{"compound": "orthorhombic AuBaSe2TeY", "space_group": "No. 63", "system": "(130) surface, Au-terminated, with Ba beneath", "method": "r2SCAN+rVV10", "mean in-plane tensile surface stress [N/m]": 0.6}
{"compound": "rhombohedral NaSe2V", "space_group": "No. 166", "system": "(01-12) surface, Se-terminated, with NaV beneath", "method": "r²SCAN", "mean in-plane tensile surface stress [N/m]": 0.8}
{"compound": "monoclinic Au2Ba8Pt", "space_group": "No. 12", "system": "(001) surface, Au-terminated, with 4 Ba beneath", "method": "r²SCAN", "mean in-plane tensile surface stress [N/m]": -0.7}
{"compound": "orthorhombic LaNiSn2", "space_group": "No. 63", "system": "(131) surface, Ni-terminated, with Sn beneath", "method": "r²SCAN", "mean in-plane tensile surface stress [N/m]": 0.6}
{"compound": "tetragonal ordered Mg0.4Zn0.6Se0.2S0.8", "space_group": "No. 119", "system": "(001) surface, terminated by half a layer of Zn, with S, Zn, S and Mg beneath", "method": "r²SCAN", "mean in-plane tensile surface stress [N/m]": -0.5}
{"compound": "HgCd3Te4", "space_group": "I-42m", "system": "(001) surface, ending in half a plane of Cd over 2 Te", "method": "r2SCAN+rVV10", "mean in-plane tensile surface stress [N/m]": 0.2}
{"compound": "orthorhombic CoCs2F6K", "space_group": "No. 71", "system": "(101) surface, terminated by half a layer of K, with Cs beneath", "method": "r2SCAN+U", "mean in-plane tensile surface stress [N/m]": 0.3}
{"compound": "orthorhombic red lead (Pb3O4)", "space_group": "No. 55", "system": "(010) surface, terminated by Pb (out of PbO), with O (out of PbO) and O beneath", "method": "r²SCAN", "mean in-plane tensile surface stress [N/m]": 0.0}
{"compound": "tetragonal ErFe2Si2", "space_group": "No. 139", "system": "(103) surface, Fe-terminated, with Si beneath", "method": "r²SCAN", "mean in-plane tensile surface stress [N/m]": 0.6}
{"compound": "Ag2BeSiTe4", "space_group": "I-4", "system": "(110) surface, ending in half a plane of AgBe over Te", "method": "r2SCAN+rVV10", "mean in-plane tensile surface stress [N/m]": 0.1}
{"compound": "hcp scandium", "space_group": "No. 194", "system": "(10-10) surface, Sc-terminated, with Sc beneath", "method": "r²SCAN", "mean in-plane tensile surface stress [N/m]": 0.7}
{"compound": "LiRuO2", "space_group": "Pnnm", "system": "(301) surface, ending in LiRuO2 over LiRuO2", "method": "r²SCAN", "mean in-plane tensile surface stress [N/m]": -2.1}
{"compound": "monoclinic Cu2GeHgS2Se2", "space_group": "No. 5", "system": "(001) surface, terminated by half a layer of Hg, with Se beneath", "method": "r²SCAN", "mean in-plane tensile surface stress [N/m]": 0.0}
{"compound": "orthorhombic silicon disulfide", "system": "(110) surface, S-terminated, with S and 2 Si beneath", "method": "r2SCAN+rVV10", "mean in-plane tensile surface stress [N/m]": -0.1}
{"compound": "antiperovskite Ca3OSn", "space_group": "No. 221", "system": "(110) surface, terminated by half a layer of Ca, with CaSnO beneath", "method": "r²SCAN", "remark": "The ionisation energy lies outside the usual range, so it may be wrong", "mean in-plane tensile surface stress [N/m]": 0.2}
{"compound": "rhombohedral Ag2GaPdY4", "space_group": "No. 166", "system": "(11-20) surface, Ag2GaPdY4-terminated, with Ag2GaPdY4 beneath", "method": "r²SCAN", "mean in-plane tensile surface stress [N/m]": 1.3}
{"compound": "rhombohedral IMo3S3", "space_group": "No. 148", "system": "(11-20) surface, S-terminated, with MoS beneath", "method": "r²SCAN", "mean in-plane tensile surface stress [N/m]": -0.1}
{"compound": "Co3Ni8", "space_group": "C2/m", "system": "(010) surface, ending in Co3Ni8 over Co3Ni8", "method": "r²SCAN", "mean in-plane tensile surface stress [N/m]": 2.3}
{"compound": "CrSn2", "space_group": "Fddd", "system": "(010) surface, ending in half a plane of Cr2Sn2 over Sn, Sn, Cr2Sn2 and Sn", "method": "r²SCAN", "mean in-plane tensile surface stress [N/m]": 1.2}
{"compound": "BaPt2Sb2", "space_group": "C2/m", "system": "(11-1) surface, ending in half a plane of Ba over Pt", "method": "r²SCAN", "mean in-plane tensile surface stress [N/m]": 1.1}
{"compound": "tetragonal GaHf2Sb3", "space_group": "No. 115", "system": "(001) surface, Sb-terminated, with Hf beneath", "method": "r²SCAN", "mean in-plane tensile surface stress [N/m]": 0.1}
{"compound": "monoclinic thallium(III) selenide (Tl2Se3)", "space_group": "No. 15", "system": "(11-1) surface, Tl-terminated, with Tl and Se beneath", "method": "r2SCAN+rVV10", "mean in-plane tensile surface stress [N/m]": 0.0}
{"compound": "monoclinic CoHfNbSi2", "space_group": "No. 12", "system": "(100) surface, Hf-terminated, with Si beneath", "method": "r²SCAN", "mean in-plane tensile surface stress [N/m]": 2.1}
{"compound": "HfNb2C3", "space_group": "P-3m1", "system": "(10-11) surface, ending in half a plane of C over Nb, C and Hf", "method": "r²SCAN", "mean in-plane tensile surface stress [N/m]": 1.4}